{"formula": "InGeTe", "sg": "P3m1, trigonal", "xc": "r2SCAN+rVV10, harmonic", "lowest phonon among the waves that double the cell (negative if imaginary) by r2SCAN [cm⁻¹]": 31, "highest phonon at Γ without the LO shift by r2SCAN [cm⁻¹]": 138, "lowest optical phonon at Γ (negative if imaginary) by r2SCAN [cm⁻¹]": 64, "mean phonon frequency by r2SCAN [cm⁻¹]": 84, "zero-point energy by r2SCAN [meV per atom]": 15.6, "ratio of the lowest phonon gap's upper edge to its lower (1 if there is no gap) by r2SCAN": 1}